Zr₂Pd₃Ag (P4mm, no. 99) by DFT (r2SCAN) → formation energy -0.65 eV/atom
SrBiF₇ (P2₁/m, no. 11) by DFT (r2SCAN) → formation energy -2.80 eV/atom
Cu₂MgSiSeS₃ (Cm, no. 8) by HSEsol → formation energy -0.83 eV/atom
Ni₅PTe₂ (I4/mmm, no. 139) by r2SCAN+rVV10 → formation energy -0.26 eV/atom
NaTlS3 (Cmc21) by r2SCAN+rVV10 → formation energy -0.48 eV/atom
GdB₂C (Pbam, no. 55) by DFT (r2SCAN) → formation energy -0.56 eV/atom
Co₂N (P-31m, no. 162) by DFT (r2SCAN) → formation energy 0.20 eV/atom
HfZr₂N (Cmmm, no. 65) by mBEEF → formation energy -0.97 eV/atom
Ti₇Cr (I4/mmm, no. 139) by hybrid DFT (HSE06) → formation energy 0.32 eV/atom
YSc₄ (I4/mmm, no. 139) by r2SCAN+SOC → formation energy 0.07 eV/atom
CaScMg₂Au₄ (R-3m, no. 166) by DFT (r2SCAN) → formation energy -0.73 eV/atom
La₃RuSi₂ (Pnma, no. 62) by DFT (r2SCAN) → formation energy -0.69 eV/atom
Ba₂HfSe₄ (I4/mmm, no. 139) by DFT-PBEsol → formation energy -1.76 eV/atom
Ca₅Ni₂As (I4/mcm, no. 140) by DFT (r2SCAN) → formation energy -0.43 eV/atom
CaCu₂S₂ (I4₁/amd, no. 141) by DFT (r2SCAN) → formation energy -1.05 eV/atom
SrCaSn₂O₆ (P4/mmm, no. 123) by DFT-PBEsol → formation energy -2.25 eV/atom
TaRuIrAl (Pmmm, no. 47) by DFT (r2SCAN) → formation energy -0.70 eV/atom
Ag₅Zn₄Ga (P4/mmm, no. 123) by DFT (r2SCAN) → formation energy -0.01 eV/atom
RbNaMnF₅ (Pmmm, no. 47) by vdW-DF2 (remark: doubtful: it includes the strain energy of another functional's geometry) → formation energy -2.98 eV/atom
CsMgSc₇Cr₈F₄₈ (R3m, no. 160) by r2SCAN+U → formation energy -3.59 eV/atom
YScRhPt (P4mm, no. 99) by DFT (r2SCAN) → formation energy -1.11 eV/atom
LaFeF₆ (P2₁/m, no. 11) by r2SCAN+U → formation energy -3.54 eV/atom
HfNb₂O₅ (Immm, no. 71) by DFT (r2SCAN) → formation energy -2.71 eV/atom
InGa₅ (Immm, no. 71) by DFT (r2SCAN) → formation energy 0.10 eV/atom
NaCaHoH6 (P-6) by DFT (r2SCAN) → formation energy -0.63 eV/atom
InB3Sb2As2 (Amm2) by optB88-vdW → formation energy 0.43 eV/atom
Ga₂Sn₃Br₈ (C2/m, no. 12) by r2SCAN+rVV10 → formation energy -0.68 eV/atom
YCl₃ (C2/m, no. 12) by vdW-DF2 → formation energy -2.61 eV/atom; vs measured: formation enthalpy -2.545 eV/atom (298 K, solution calorimetry)
NaLuS₂ (R-3m, no. 166) by DFT-PBE → formation energy -1.82 eV/atom
V₁₁O₁₇ (R-3m, no. 166) by DFT (r2SCAN) → formation energy -2.56 eV/atom
Sr₂Y₃Te₆ (C2/m, no. 12) by r2SCAN+rVV10 → formation energy -1.80 eV/atom
BaMgBiH (P3m1) by DFT (r2SCAN) → formation energy -0.80 eV/atom